First-principles data

- O1 Ti3 (P6/mmm): GGA-PBEsol mass per unit volume 5.01 g/cc, D(E_F) 0.15 per eV per atom